Calculated properties

PET-OMAD-S (machine-learned potential) predicts that ScAlN<sub>2</sub> (P4/nmm, no. 129) (at p = 3 GPa) has a lowest zone-center optical phonon frequency (negative if imaginary) of 186.7 cm-1.

HSE06 gives TiNi<sub>5</sub> (Cmmm, no. 65) a lowest zone-center optical phonon frequency (negative if imaginary) of 173.6 cm-1.

r2SCAN+D3(BJ) gives MgCu2SiS4 (I-42m) (+2.25% biaxial strain in the (001) plane, other dimensions held) a lowest zone-center optical phonon frequency (negative if imaginary) of 84.50 cm-1, an average high-frequency dielectric constant of 6.026 and a polarization-averaged long-wavelength refractive index of 2.455.

PBEsol predicts that Na<sub>5</sub>AuAs<sub>2</sub> (R-3m, no. 166) has a lowest zone-center optical phonon frequency (negative if imaginary) of 50.17 cm-1.